Simulation summary

According to r2SCAN meta-GGA, intermetallic Sr$_{2}$Cu$_{3}$AuGa$_{4}$ (P-4m2, No. 115) has a Sr 4d projected DOS at the Fermi level (states/eV per Sr atom) of 0.51, a Cu 3d projected DOS at the Fermi level (states/eV per Cu atom) of 0.11, an Au 5d projected DOS at the Fermi level (states/eV per Au atom) of 0.11, a Ga 4s projected DOS at the Fermi level (states/eV per Ga atom) of 0.050 and a Ga 4p projected DOS at the Fermi level (states/eV per Ga atom) of 0.57.
At the r2SCAN+rVV10 level, GeP$_{2}$ (Pbam, No. 55) shows a linear pressure coefficient of E$_{g}$ of -74.6 meV/GPa, a theoretical ∂E$_{g}$/∂(ln V) of 1.52 eV, a theoretical V(∂E$_{g}$^dir/∂V) of 1.55 eV and a bulk modulus of 20.4 GPa.
According to r2SCAN+U, HfV$_{3}$O$_{9}$ (hafnium vanadium oxide) (Ama2, No. 40) has a rigidity modulus of 12 GPa and a Young's modulus E of 31 GPa.
According to r2SCAN meta-GGA, intermetallic Co$_{4}$ZnGa$_{11}$ (P2/m, No. 10) has an electric field gradient V$_{zz}$ at Zn of -12.2 ×10²¹ V/m², an EFG asymmetry (Zn) of 0.09, a size of the Zn NMR quadrupolar coupling C$_{Q}$ of 35.9 MHz and a maximum zinc nuclear quadrupole resonance (NQR) frequency of 10.7 MHz.
At the r2SCAN meta-GGA level, intermetallic La$_{2}$Ni$_{4}$AlSn$_{3}$ (P-4m2, No. 115) shows a CIELAB lightness L* of 72, a CIELAB a* (+ red, − green) of 3, a CIE b* of 2 and a CIE 1976 a,b chroma of 3.
At the r2SCAN meta-GGA level, intermetallic Zr$_{3}$Ir$_{2}$PdZn$_{3}$ (P-62m, No. 189) shows an interband imaginary permittivity ε″ at 0.5 eV of 115, an interband imaginary permittivity ε″ at 0.75 eV of 54, an interband imaginary permittivity ε″ at 1 eV of 43, an interband imaginary permittivity ε″ at 1.25 eV of 23, an interband imaginary permittivity ε″ at 1.5 eV of 17 and an interband imaginary permittivity ε″ at 2 eV of 18.
According to r2SCAN with HSE06 band edges, the point defect $\mathrm{V_{Sr}}$ in TaMgLaSrO$_{6}$ (Pc, No. 7) (in the growth that favours it most) has a defect formation energy of the +2 charge state for E$_{F}$ at the valence band edge of 2.10 eV, a defect formation energy of the +1 charge state for E$_{F}$ at the valence band edge of 3.14 eV, a defect formation energy of the 0 charge state for E$_{F}$ at the valence band edge of 4.27 eV, a defect formation energy of the -1 charge state for E$_{F}$ at the valence band edge of 4.78 eV and a defect formation energy of the -2 charge state for E$_{F}$ at the valence band edge of 6.25 eV.
According to r2SCAN meta-GGA, the $\mathrm{W_{In}}$–$\mathrm{Al_{In}}$ complex in bixbyite In$_{2}$O$_{3}$ has a lowest calculated energy vs. the NN pair (charge +3, separation 5.08 Å) of 0.40 eV and a lowest calculated energy vs. the NN pair (charge +3, separation 5.13 Å) of 0.36 eV.
At the r2SCAN meta-GGA level, Sc$_{4}$AsP$_{2}$Se (P2/m, No. 10) (remark: metallic, and in good metals electrons carry most of the heat) shows a Pugh's ratio B/G of 1.43, a longitudinal speed of sound of 6.68 km/s, a transverse acoustic velocity of 4.02 km/s, a mean sound velocity v$_{m}$ of 4.45 km/s, a Debye temperature of 491 K and a minimal lattice thermal conductivity (k$_{min}$) of 1.1 W m-1 K-1.
At the r2SCAN with HSE06 band edges level, the point defect $\mathrm{W_{Sb}}$ in double perovskite ScCa$_{2}$SbO$_{6}$ (remark: further charges may be stable) shows a lattice relaxation energy for hole capture by the 0 charge state of 1.01 eV, a mean phonon energy of the q → q + 1 hole-capture transition with q = 0 of 89 meV, a lower-bound Huang-Rhys factor for capture of a hole by the defect with charge 0 of 11.3, a PL peak position for radiative hole capture by the 0 charge state of 3.22 eV and a photoluminescence linewidth at 300 K for recombination of a valence-band hole with the defect in charge state 0 of 0.73 eV.
According to r2SCAN meta-GGA, chalcopyrite CdSiP$_{2}$ has a r2SCAN-BTE phonon thermal conductivity at 300 K, maximised over all directions of 13.22 W m-1 K-1.
According to r2SCAN with spin–orbit coupling, SrCa$_{2}$Te$_{3}$ (strontium calcium telluride) (P-3m1, No. 164) has an intrinsic Seebeck coefficient at 900 K of -258 uV/K.
At the r2SCAN meta-GGA level, Pr$_{2}$I$_{6}$O$_{18}$ (P2$_{1}$/c, No. 14) shows an average Bader charge of Pr of 2.36 e, an average Bader charge of I of 2.72 e and an average Bader charge of O of -1.17 e.
According to r2SCAN+rVV10, C$_{26}$H$_{31}$NO$_{3}$ (P1, No. 1) has a density of states effective mass for electrons of 5.5 m_0, an effective DOS N$_{c}$ (T = 300 K) of 3.2e+20 cm^-3, an energy separation to the next conduction band of 0.08 eV, a hole mass of 26 m_0, a hole density-of-states effective mass of 14 m_0 and a hole effective density of states (Nv) at 300 K of 1.3e+21 cm^-3.
At the HSE06 with spin–orbit coupling level, hole carriers in Pb$_{2}$OF$_{2}$ (P4$_{2}$/nmc, No. 137) shows a S at carrier concentration 1e+18 cm⁻³ and T = 900 K of 828 uV/K, a S at carrier concentration 1e+19 cm⁻³ and T = 900 K of 630 uV/K, a S at carrier concentration 1e+20 cm⁻³ and T = 900 K of 432 uV/K and a S at carrier concentration 1e+21 cm⁻³ and T = 900 K of 234 uV/K.
At the r2SCAN meta-GGA level, BaPd$_{2}$P$_{4}$ (barium palladium phosphide) (I4/mmm, No. 139) shows an electrical resistivity at 300 K of 48.0 micro-ohm cm.